According to r2SCAN, Na4IrO4 (I4/m) has a unit cell volume (18 atoms) of 237.4 Å³ and a volume per atom of 13.19 Å³. According to r2SCAN+D3(BJ)-ATM, NbS2Br2 (P-1) has a unit-cell volume of 247.3 Å³ and a number of formula units Z of 2. At the r2SCAN+rVV10 level, AgZn₂AlTe₄ (I4̄2m) shows a volume of the conventional unit cell (Z = 2) of 466.6 Å³. At the r2SCAN level, Lu₂C₂N₄O (C2/c) shows a unit cell volume (Z = 4) of 405.7 Å³.